Simulation summary

At the r2SCAN meta-GGA level, interstitial boron in a-Al2O3 (mean over sites, Fermi level at the valence band's top, against α-rhombohedral B) (remark: the same calculation in HSE06 failed its lab check; a learned potential made the glass) shows an E_f (q = +3) of -5.56 eV, an E_f (q = +2) of -2.24 eV and an E_f (q = +1) of -0.39 eV.